Simulation summary

We ran r²SCAN+U on La2TiVO6 (P2_1/c) and found that its ρ is 6.32 g/cc and its energy relative to the most stable decomposition products is -33 meV per atom.

When Bi2CdZnO6 (R3) is calculated with vdW-DF3-opt2, the ρ is 8.30 g/cc and the energy relative to the most stable decomposition products is 47 meV per atom.

When ThSiTe (I4/mmm) is calculated with PBE, the ρ is 8.03 g/cc, the energy relative to the most stable decomposition products is 16 meV per atom, the cohesive energy (E_coh) is 5.31 eV atom⁻¹ and the DOS at EF is 0.24 per eV per atom. When ThSiTe (tetragonal, P4/nmm) is measured, the density is 7.97 g/cm³ (powder, directly measured).

When Cs3Mo2F9 (R3m) is calculated with r²SCAN+U, the ρ is 4.51 g/cc.

We ran PBE on AgGaSeS (P2_1/c) and found that its ρ is 5.12 g/cc, its energy relative to the most stable decomposition products is 46 meV per atom and its cohesive energy (E_coh) is 3.15 eV atom⁻¹.

When Cs2AuBi (Cmcm) is calculated with r²SCAN+rVV10, the ρ is 6.55 g/cc, the energy relative to the most stable decomposition products is -34 meV per atom and the cohesive energy (E_coh) is 2.50 eV atom⁻¹.

When NaRuP (P4/nmm) is calculated with r²SCAN+rVV10, the ρ is 4.93 g/cc, the energy relative to the most stable decomposition products is -78 meV per atom, the cohesive energy (E_coh) is 4.45 eV atom⁻¹ and the DOS at EF is 0.21 per eV per atom.

We ran r2SCAN on aluminum oxide (Pbcn) and found that its ρ is 4.07 g/cc, its energy relative to the most stable decomposition products is 101 meV per atom and its cohesive energy (E_coh) is 6.35 eV atom⁻¹. Experiment gives Al2O3 (R-3c) a density of 3.98 g/cm³ (ceramic, sintered). Experiment gives Al2O3 (corundum, R-3c) a cohesive energy of 731 kcal/mol, or 6.34 eV per atom.

When YScTeSe (R3m) is calculated with r2SCAN, the ρ is 5.71 g/cc, the energy relative to the most stable decomposition products is 54 meV per atom, the cohesive energy (E_coh) is 4.90 eV atom⁻¹ and the DOS at EF is 0.46 per eV per atom.

We ran r2SCAN on Na2Li4Br3Cl3 (Cm) and found that its ρ is 2.31 g/cc and its cohesive energy (E_coh) is 3.25 eV atom⁻¹.

When tungsten trifluoride (R-3c) is calculated with r²SCAN+U, the ρ is 7.01 g/cc.

When ZrIn3 (I4/mmm) is calculated with r²SCAN+rVV10, the ρ is 8.23 g/cc, the energy relative to the most stable decomposition products is -28 meV per atom, the cohesive energy (E_coh) is 3.83 eV atom⁻¹ and the DOS at EF is 0.28 per eV per atom.

We ran r²SCAN+rVV10 on PbHg3Te4 (I-42m) and found that its ρ is 7.26 g/cc, its energy relative to the most stable decomposition products is 110 meV per atom and its cohesive energy (E_coh) is 2.05 eV atom⁻¹.

When Hg2SI2 (P3m1) is calculated with PBE, the ρ is 6.46 g/cc, the energy relative to the most stable decomposition products is 102 meV per atom and the cohesive energy (E_coh) is 1.37 eV atom⁻¹.

We ran r2SCAN on K2Pb2Ge2O7 (P-3) and found that its ρ is 5.43 g/cc, its energy relative to the most stable decomposition products is -49 meV per atom and its cohesive energy (E_coh) is 4.45 eV atom⁻¹.

When Sr2Ag2C12Se3 (P1) is calculated with r²SCAN+rVV10, the ρ is 4.52 g/cc, the energy relative to the most stable decomposition products is 45 meV per atom, the cohesive energy (E_coh) is 6.31 eV atom⁻¹ and the DOS at EF is 0.02 per eV per atom.

When nickel(II) fluoride (P-3m1) is calculated with r²SCAN+U+rVV10, the ρ is 4.71 g/cc. As measured, NiF2 (P42/mnm) has a density of 4.7 g/cm³ (298 K).

When Hf2Hg (I4/mmm) is calculated with r²SCAN+rVV10, the ρ is 14.53 g/cc, the cohesive energy (E_coh) is 4.90 eV atom⁻¹ and the DOS at EF is 0.70 per eV per atom.

We ran r2SCAN on Ba2Cr3NiAs4 (P-1) and found that its ρ is 5.83 g/cc, its cohesive energy (E_coh) is 3.79 eV atom⁻¹ and its DOS at EF is 0.53 per eV per atom.

When Li2CuAsO4 (Pmn21) is calculated with r2SCAN, the ρ is 4.13 g/cc, the energy relative to the most stable decomposition products is 51 meV per atom and the cohesive energy (E_coh) is 4.29 eV atom⁻¹.

When thorium oxytelluride (P4/nmm) is calculated with r²SCAN+rVV10, the ρ is 9.58 g/cc, the energy relative to the most stable decomposition products is -97 meV per atom and the cohesive energy (E_coh) is 6.84 eV atom⁻¹. Experimentally, it has a density of 9.72 g/cm³ (PbFCl type, X-ray density, X-ray diffraction).

When Cs2HfTe3 (Cmcm) is calculated with r²SCAN+rVV10, the ρ is 5.23 g/cc, the energy relative to the most stable decomposition products is -17 meV per atom and the cohesive energy (E_coh) is 3.85 eV atom⁻¹.

We ran r2SCAN on MgCuGe3As5 (P1) and found that its ρ is 4.91 g/cc, its energy relative to the most stable decomposition products is 20 meV per atom and its cohesive energy (E_coh) is 3.32 eV atom⁻¹.

When UAl2 (Fd-3m) is calculated with r2SCAN, the ρ is 8.20 g/cc, the energy relative to the most stable decomposition products is 9 meV per atom, the cohesive energy (E_coh) is 4.49 eV atom⁻¹ and the DOS at EF is 0.87 per eV per atom. Experiment gives UAl2 (Fd-3m) a density of 8.1 g/cm³ (293 K).

When potassium chlorate(VII) (P6_222) is calculated with r2SCAN, the ρ is 1.93 g/cc, the energy relative to the most stable decomposition products is 53 meV per atom and the cohesive energy (E_coh) is 2.96 eV atom⁻¹. As measured, KClO4 (Pnma) has a density of 2.5 g/cm³.

When NaMnTiI7 (Cmc2_1) is calculated with PBE, the ρ is 2.75 g/cc, the energy relative to the most stable decomposition products is 69 meV per atom and the cohesive energy (E_coh) is 2.65 eV atom⁻¹.

We ran r²SCAN+rVV10 on Cs3Fe2Cl9 (P6_3/mmc) and found that its ρ is 3.49 g/cc, its energy relative to the most stable decomposition products is -32 meV per atom and its cohesive energy (E_coh) is 3.50 eV atom⁻¹.

When Pb2InI5 (I4/mcm) is calculated with r²SCAN+rVV10, the ρ is 6.53 g/cc, the energy relative to the most stable decomposition products is 16 meV per atom and the cohesive energy (E_coh) is 2.68 eV atom⁻¹.

We ran r²SCAN+rVV10 on AlWO4 (C2/m) and found that its ρ is 7.73 g/cc and its cohesive energy (E_coh) is 6.68 eV atom⁻¹. As measured, it has a density of 7.69 g/cm³ (single crystal).

When Ba2BiTaO6 (R-3) is calculated with r2SCAN, the ρ is 8.00 g/cc, the energy relative to the most stable decomposition products is 8 meV per atom and the cohesive energy (E_coh) is 5.88 eV atom⁻¹.

When TlZrF6 (Fm-3m) is calculated with r2SCAN, the ρ is 3.99 g/cc and the cohesive energy (E_coh) is 4.78 eV atom⁻¹.

We ran r²SCAN+rVV10 on Cs4SnCl6 (P4/nmm) and found that its ρ is 3.76 g/cc, its energy relative to the most stable decomposition products is 67 meV per atom and its cohesive energy (E_coh) is 3.31 eV atom⁻¹.